Simulation summary

Compound; Space group; Method; Remark; Result
Zr2Nb6Mn9Be2; P-6m2; DFT-r2SCAN; -; net moment 2.80 μB per formula unit
tetragonal PuRu₂Si₂ (plutonium ruthenium silicide); I4/mmm, #139; DFT-HSE06; other calculations of this phase find no net moment; net moment per formula unit 5.10 μB
monoclinic Ni₂Sc₂O₅ (nickel scandium oxide); C2, #5; r²SCAN+U; -; magnetic moment 0.00 μB per formula unit
calcite-type lutetium borate; -; DFT-HSE06; -; total magnetic moment 0.00 μB/formula unit
rhombohedral K₃Ir₂O₆ (potassium iridium oxide); R3̄, #148; DFT-r2SCAN; -; total spin moment 0.00 μB per formula unit
beta-Mn2V2O7; C2/m; r²SCAN+rVV10; -; total magnetic moment 10.00 μB per formula unit
cubic Na₃P (sodium phosphide); Fm3̄m, #225; r²SCANh; -; total magnetic moment per formula unit 0.00 μB
Cd9In14GeS32; R3m; DFT-r2SCAN; -; magnetic moment 0.00 μB per formula unit
monoclinic GaMoO₃ (gallium molybdenum oxide); C2/c, #15; r²SCAN+U; -; total spin moment per formula unit 0.00 μB
pyrite-type MnSe2; Pa-3; HSE06+D3; "D3 may have made this false; in its own antiferromagnetic order"; magnetic moment 0.00 μB/formula unit
monoclinic Mn₄ZnO₈ (manganese zinc oxide); C2/m, #12; RPBE; another spin order may be lower; net magnetic moment 1.89 μB/formula unit
orthorhombic TiV₂Tc₂Ru intermetallic; Cmmm, #65; DFT-r2SCAN; -; total spin moment 0.00 μB/formula unit
cubic Ca₃Ge₃Mo₂O₁₂; Ia3̄d, #230; r²SCAN+U; -; magnetic moment 0.00 μB per formula unit
monoclinic LuVF₇ (lutetium vanadium fluoride); P2₁/m, #11; r²SCAN+U; -; net magnetic moment 0.00 μB per formula unit
monoclinic Na₂MnNpS₄ (sodium manganese neptunium sulfide); P2/m, #10; DFT-r2SCAN; -; net magnetic moment per formula unit 0.00 μB
CaCuP2O7; P21/c; DFT-r2SCAN; -; total spin moment 0.00 μB/formula unit
rhombohedral Nb₈CuNi₃Ag₁₂ intermetallic; R3̄m, #166; BEEF-vdW; another spin order may be lower; total spin moment per formula unit 8.6 μB
Tl2Cr3F9; P1; r²SCAN+U; -; net moment 0.00 μB/formula unit
hexagonal CaIn₂P₂ (calcium indium phosphide); P6₃/mmc, #194; DFT-r2SCAN; -; magnetic moment per formula unit 0.00 μB
orthorhombic CaNiBi intermetallic; Pnma, #62; DFT-r2SCAN; -; total spin moment 0.00 μB/formula unit
tetragonal V₂FePt intermetallic; P4/mmm, #123; DFT-r2SCAN; -; net moment 0.9 μB per formula unit
trigonal Sr₂NiF₆ (strontium nickel fluoride); P3̄m1, #164; rSCAN; another spin order may be lower; total spin moment 2.00 μB per formula unit
rhombohedral ScPaSe₄ (scandium protactinium selenide); R3̄m, #166; r²SCANh; -; magnetic moment per formula unit 0.00 μB
Co5Ni2; C2/m; r²SCAN+rVV10; -; total spin moment per formula unit 10.58 μB